Within r2SCAN meta-GGA, SrCdBiH in P-3m1 is found to have a mass density of 6.67 g/cm^3, an energy relative to the most stable decomposition products of 14 meV atom⁻¹ and a cohesive energy of the solid of 2.42 eV per atom.
Cs2PdCl4F in Amm2 was studied in r2SCAN meta-GGA, where its mass density equals 3.55 g/cm^3, its energy relative to the most stable decomposition products equals 16 meV atom⁻¹, its cohesive energy of the solid equals 3.15 eV per atom and its total density of states (TDOS) at EF equals 0.06 per eV per atom.